According to r²SCAN+rVV10, orthorhombic FNO2 (Aea2, #41) has a magnetic moment per formula unit of 0.00 μB.
According to hybrid DFT (HSE06), cubic NbO6Ra2Tl (Fm-3m, #225) has a magnetic moment per formula unit of 0.00 μB.
At the DFT (PBEsol) level, trigonal MoN6 (P-3m1, #164) shows a magnetic moment per formula unit of 0.00 μB.
At the r²SCAN+rVV10 level, Ca3In2As4 (Pnnm) shows a magnetic moment per formula unit of 0.00 μB.
At the WC level, tetragonal Co3Fe5NiPt (P4mm, #99) (remark: another spin order may be lower) shows a magnetic moment per formula unit of 19.41 μB.
According to PBE+U, monoclinic CoF5Mg (C2/c, #15) has a magnetic moment per formula unit of 0.00 μB.
According to DFT (r2SCAN), orthorhombic Co2GaLa (Pmma, #51) (remark: the magnetic order is undecided) has a magnetic moment per formula unit of 0.00 μB.
At the DFT (PBE) level, orthorhombic Al2EuIn2 (Imm2, #44) (remark: another spin order may be lower) shows a magnetic moment per formula unit of 6.99 μB.
At the DFT (PBEsol) level, triclinic Hf4Lu3Nb3O20 (P-1, #2) shows a magnetic moment per formula unit of 0.00 μB.
According to DFT (PBEsol), cubic Ba2IrNiO6 (Fm-3m, #225) (remark: doubtful; other calculations of this phase find no net moment) has a magnetic moment per formula unit of 4.91 μB.
According to DFT (r2SCAN), cubic C4Nb3Sc (Pm-3m, #221) has a magnetic moment per formula unit of 0.00 μB.
According to DFT (r2SCAN), tetragonal FeNb2 (I41/amd, #141) has a magnetic moment per formula unit of 2.29 μB.
At the DFT (PBEsol) level, orthorhombic Al4B14Ni3Tc7V7 (Amm2, #38) shows a magnetic moment per formula unit of 0.00 μB.
According to r²SCAN+U, hexagonal Mn2Ni6O18PbTe3 (P63/m, #176) has a magnetic moment per formula unit of 0.00 μB.
According to DFT (r2SCAN), CsAgF2 (I4/mcm) has a magnetic moment per formula unit of 0.00 μB.
At the DFT (PBEsol) level, trigonal BiC12Ti13 (P3m1, #156) shows a magnetic moment per formula unit of 0.00 μB.
At the r²SCAN+rVV10 level, rhombohedral Au2Ba3 (R-3, #148) (remark: the magnetic order is undecided) shows a magnetic moment per formula unit of 0.19 μB.
According to r²SCAN+U+rVV10, monoclinic Cl6CoK2Pd (P21/c, #14) has a magnetic moment per formula unit of 0.00 μB.
At the DFT (r2SCAN) level, KAu3Ge (P4/nmm) shows a magnetic moment per formula unit of 0.00 μB.
At the DFT-LDA level, monoclinic CaF10SrTi2 (C2, #5) (remark: another spin order may be lower) shows a magnetic moment per formula unit of 2.00 μB.
At the DFT (r2SCAN) level, orthorhombic AsO2Sc4 (Cccm, #66) shows a magnetic moment per formula unit of 0.00 μB.
According to r²SCAN+rVV10, K2NaSbSeS3 (Pnma) has a magnetic moment per formula unit of 0.00 μB.
At the DFT (r2SCAN) level, tetragonal FeHf5Rh4 (P4/mmm, #123) shows a magnetic moment per formula unit of 0.00 μB.
According to r²SCAN+rVV10, tetragonal Cd4S5Zn (I-4, #82) has a magnetic moment per formula unit of 0.00 μB.